Calculated properties

With PBEsol, we obtain for a sodium-for-strontium substitution (site 1 of 2) in CuSr2Ba (space group R3m) (on 1 of 14 sublattice sites) a substitution energy E_sub of 0.61 eV.
Calculations on a tin-for-silicon substitution in Al4Pd2LaSi (space group P4/nmm) (on 1 of 4 sublattice sites) with PET-OMAD-S (machine-learned potential) yield a substitution energy E_sub of 0.42 eV.
Calculations on a calcium-for-barium substitution in AuSrBa2 (space group P4/mmm) (on 1 of 16 sublattice sites) with AM05 (remark: doubtful: it includes the strain energy of another functional's geometry) yield a substitution energy E_sub of 0.05 eV.
Calculations on a vanadium-for-tungsten substitution (next to 4 Ag, 4 Al and 4 Cu) in Al3CuAg2W2 (space group P4mm) (on 1 of 8 sublattice sites) with PBEsol yield a substitution energy E_sub of -0.76 eV.
Calculations on a barium-for-niobium substitution in B1 NbC (on 1 of 16 sublattice sites) with PBEsol (remark: doubtful: two programs disagree under PBEsol) yield a substitution energy E_sub of 8.67 eV.
Calculations on a mercury-for-indium substitution in In2Ca5 (space group C2/c) (on 1 of 8 sublattice sites) with r2SCAN yield a substitution energy E_sub of 0.34 eV.
With r²SCAN+D3(BJ), we obtain for a cadmium-for-bismuth substitution (site 2 of 2) in Bi2O2ClBr (space group P4mm) (on 1 of 8 sublattice sites) a substitution energy E_sub of 1.94 eV.
Calculations on As substituting for Sb in In3AlP3Sb (space group Pm) (1 in 4) with BLYP+D3 (remark: doubtful: it includes the strain energy of another functional's geometry) yield a substitution energy E_sub of -0.71 eV.
With LDA, we obtain for an indium-for-polonium substitution in PoSe3 (space group Im-3m) (on 1 of 16 sublattice sites) (remark: doubtful: the k-mesh, or the interpolation on it, may be too coarse) a substitution energy E_sub of -1.17 eV.
Calculations on Ta substituting for W in Nb3WC4 (space group R-3m) (1 in 4) with PET-OMAD-S (machine-learned potential) yield a substitution energy E_sub of -1.76 eV.
With SevenNet-l3i5+D3(BJ) (machine-learned potential), we obtain for Ge substituting for P (site 2 of 2) in GaAl5P3Sb3 (space group Pmm2) (1 in 6) a substitution energy E_sub of 1.29 eV.
With SevenNet-0 (machine-learned potential), we obtain for Cr substituting for V in VPd2Cu (space group Fmmm) (1 in 8) a substitution energy E_sub of 0.53 eV.
Calculations on Pb substituting for Ti in beta-Ti3Au (space group Pm-3n) (1 in 24) with PET-OMat-S (machine-learned potential) yield a substitution energy E_sub of 1.02 eV.
Calculations on a lead-for-thallium substitution in ReTl2Cl6 (space group Fm-3m) (on 1 of 8 sublattice sites) with r²SCAN+rVV10 (remark: not the ground state; doubtful: the cell's symmetry or starting geometry may have kept it from a lower structure) yield a substitution energy E_sub of 1.00 eV.
Calculations on an yttrium-for-bismuth substitution in zircon-type VBiO4 (on 1 of 6 sublattice sites) with PBEsol yield a substitution energy E_sub of -6.38 eV.
With HSE06, we obtain for a barium-for-magnesium substitution (6-fold site) in Nb6Mg3O11 (space group P-3m1) (on 1 of 6 sublattice sites) (remark: doubtful: it includes the strain energy of another functional's geometry) a substitution energy E_sub of 3.16 eV.
With LDA, we obtain for an iron-for-ruthenium substitution in Al4Cu2Ir2Ru (space group C2) (on 1 of 4 sublattice sites) (remark: doubtful: it includes the strain energy of another functional's geometry) a substitution energy E_sub of -0.67 eV.
Calculations on a gallium-for-antimony substitution in famatinite Cu3SbS4 (space group I-42m) (on 1 of 4 sublattice sites) with PBEsol yield a substitution energy E_sub of -1.54 eV.
With r2SCAN, we obtain for Mn substituting for Sn in alpha-SnO (space group P4/nmm) (1 in 16) (remark: doubtful: it includes the strain energy of another functional's geometry) a substitution energy E_sub of -0.45 eV.
With OFR2, we obtain for a copper-for-palladium substitution in PdBa4P2 (space group I-42d) (on 1 of 4 sublattice sites) (remark: doubtful: it includes the strain energy of another functional's geometry) a substitution energy E_sub of 1.27 eV.
Calculations on a tellurium-for-antimony substitution (site 1 of 3) in ordered Ga0.8Al0.2Sb (space group I-4m2) (on 1 of 15 sublattice sites) with HSE06 (remark: doubtful: it includes the strain energy of another functional's geometry) yield a substitution energy E_sub of 0.64 eV.
With HSE06, we obtain for a gallium-for-silicon substitution in K2SiAs2 (space group Ibam) (on 1 of 10 sublattice sites) (remark: doubtful: the k-mesh, or the interpolation on it, may be too coarse) a substitution energy E_sub of 0.52 eV.
Calculations on a lead-for-indium substitution (next to 3 Cu, 3 In and 8 Ni) in In4Cu3Ni5 (space group P3m1) (on 1 of 12 sublattice sites) with r²SCAN+SOC (remark: doubtful: it includes the strain energy of another functional's geometry) yield a substitution energy E_sub of 1.11 eV.
Calculations on an oxygen-for-nitrogen substitution (site 1 of 4) in Sn3Ge2SiN8 (space group R3m) (on 1 of 32 sublattice sites) with r2SCAN yield a substitution energy E_sub of -1.83 eV.